Simulation summary

Compound  Symmetry  Functional  Result
Fe3Ge  I4/mmm  r2SCAN  unit cell volume (Z = 2) 97.52 Å³
monoclinic AlLaTe2  Pm, #6  r2SCAN+SOC  unit cell volume 119.1 Å³; number of formula units Z 1
tetragonal B2MgS4  I4/m, #87  PBEsol  unit cell volume (14 atoms) 235.0 Å³; volume per atom 16.79 Å³
trigonal F6NiRh  P312, #149  r2SCAN  unit cell volume 90.26 Å³; number of formula units Z 1; volume per atom 11.28 Å³
chalcopyrite silver aluminum diselenide  -  r2SCAN  unit cell volume 393.1 Å³; number of atoms in the cell 16; volume per atom 24.57 Å³
monoclinic AlTa5  C2/m, #12  r2SCAN+SOC  unit cell volume 212.9 Å³; number of formula units Z 2; volume per atom 17.74 Å³
MgPd2Hg  P4/mmm  r2SCAN  unit cell volume 66.24 Å³; number of atoms in the cell 4
orthorhombic Si4TaVZr2  Pmm2, #25  PBEsol  unit cell volume 127.5 Å³; number of formula units Z 1; volume per atom 15.94 Å³